## BaPb2Sb2 (R-3m)
r2SCAN+rVV10 results
volume of the unit cell (hexagonal axes, Z = 3): 544.7 Å³

## face-centered cubic vanadium
GAM results
volume of the unit cell: 55.91 Å³
number of atoms in the cell: 4
volume per atom: 13.98 Å³